DFT results

Calculations on V2CuGa (P21/m) with HSE06 hybrid DFT yield a volume of the unit cell (8 atoms) of 105.6 Å³.
Calculations on Al1 Cr1 F7 Tl1 (Pc) with r2SCAN+rVV10 yield a volume of the unit cell (20 atoms) of 253.0 Å³.
With r2SCAN meta-GGA, we obtain for B18 Ba2 Ca7 S36 (P-3) a volume of the unit cell (63 atoms) of 1354 Å³.
With r2SCAN meta-GGA, we obtain for RbAuBr4 (P21/c) a volume of the unit cell (12 atoms) of 416.2 Å³.
With DFT (PBE), we obtain for Ge1 O4 Sn1 (P2_1/c) a volume of the unit cell of 133.3 Å³ and a number of atoms in the cell of 12.
With r2SCAN meta-GGA, we obtain for Ac1 Ag1 Bi2 (I4/mmm) a volume of the unit cell (16 atoms) of 489.8 Å³.
Calculations on Ge1 Si1 (R-3m) with PET-OMat-S (machine-learned potential) yield a volume of the unit cell (hexagonal axes) of 263.4 Å³, a number of formula units Z of 6 and a volume per atom of 21.95 Å³.
Calculations on In1 N5 Sc3 Y1 (I4mm) with PET-OMAD-S (machine-learned potential) yield a volume of the unit cell (Z = 2) of 242.5 Å³.
Calculations on Nb2VMn3Al6 (Imm2) with MACE-MPA-0 (machine-learned potential) yield a volume of the unit cell of 330.3 Å³ and a number of formula units Z of 2.
With r2SCAN meta-GGA, we obtain for NiAs-type CrTe a volume of the unit cell of 94.95 Å³ and a number of formula units Z of 2.
Calculations on O6 Sr3 W1 (P2_1/c) with HSE06 hybrid DFT yield a volume of the unit cell of 294.2 Å³, a number of atoms in the cell of 20 and a volume per atom of 14.71 Å³.
With DFT-LDA, we obtain for Cu1 In1 S2 (R-3m) a volume of the unit cell (hexagonal axes) of 262.3 Å³ and a number of atoms in the cell of 12.
Calculations on N5 Sc1 Zr3 (Pbam) with r2SCAN meta-GGA yield a volume of the unit cell of 437.8 Å³ and a number of atoms in the cell of 36.
Calculations on Li12 N12 U3 W1 (Im-3m) with r2SCAN meta-GGA yield a volume of the unit cell of 632.8 Å³ and a number of atoms in the cell of 56.
With r2SCAN+rVV10, we obtain for Au1 I4 K1 O12 (P1) a volume of the unit cell of 281.5 Å³ and a number of atoms in the cell of 18.
Calculations on tetragonal AgInSe2 with DFT-LDA yield a volume of the unit cell (Z = 4) of 426.8 Å³.
Calculations on Ta2Si (I4/mcm) with SevenNet-0 (machine-learned potential) yield a volume of the unit cell (Z = 4) of 195.5 Å³ and a volume per atom of 16.29 Å³.
With r2SCANh, we obtain for Au1 Ba1 Bi1 Sr1 (F-43m) a volume of the unit cell (Z = 4) of 544.9 Å³.
With HSE06 hybrid DFT, we obtain for Zn3Ga4P6 (C222) a volume of the unit cell (Z = 2) of 511.7 Å³ and a volume per atom of 19.68 Å³.
With DFT (PBEsol), we obtain for Ba1 H2 (Fm-3m) (remark: doubtful) a volume of the unit cell of 244.6 Å³ and a number of atoms in the cell of 12.
Calculations on Fe1 Ga1 (Pnma) with r2SCAN meta-GGA yield a volume of the unit cell of 104.2 Å³ and a number of formula units Z of 4.
With r2SCAN+rVV10, we obtain for Ba1 F1 Mg1 Sb1 (P4/nmm) a volume of the unit cell of 205.0 Å³ and a number of atoms in the cell of 8.
With r2SCAN meta-GGA, we obtain for KYO(CO3) (P-6m2) a volume of the unit cell of 96.53 Å³ and a number of formula units Z of 1.
Calculations on Ga4 In1 N5 (R3m) with SevenNet-0 (machine-learned potential) yield a volume of the unit cell (hexagonal axes) of 376.7 Å³, a number of atoms in the cell of 30 and a volume per atom of 12.56 Å³.
With HSEsol+SOC, we obtain for In2 Y1 Zn1 (C2/m) a volume of the unit cell (8 atoms) of 173.9 Å³.
With PET-MAD-S 1.6 (machine-learned potential), we obtain for Pb1 Te1 (P6_3/mmc) a volume of the unit cell of 141.8 Å³ and a number of formula units Z of 2.
With r2SCAN meta-GGA, we obtain for Al6WO12 (R-3) a volume of the unit cell (hexagonal axes, 57 atoms) of 515.8 Å³.
With GFN1-xTB (tight binding), we obtain for C3 Ge5 (R3m) a volume of the unit cell (hexagonal axes) of 386.0 Å³ and a number of atoms in the cell of 24.
With r2SCAN meta-GGA, we obtain for ZnF2·H2O (Cmcm) a volume of the unit cell of 211.0 Å³ and a number of formula units Z of 4.
With DFT-LDA, we obtain for MgTiRhIn (F-43m) a volume of the unit cell (Z = 4) of 255.8 Å³.
Calculations on Al1 Ga1 O6 Sc2 (Cm) with DFT (PBEsol) yield a volume of the unit cell of 229.8 Å³ and a number of formula units Z of 2.
With LDA+U, we obtain for Ni1 O1 (Fm-3m) (remark: not the ground state; doubtful) a volume of the unit cell of 69.98 Å³ and a number of formula units Z of 4.